Calculated properties

## Hf$_2$InB (space group #194)
r2SCAN results
calculated band gap with spin-orbit coupling: 0.00 eV

## Bi$_6$ZrO$_{12}$ (space group #148)
r2SCAN results
calculated band gap with spin-orbit coupling: 0.00 eV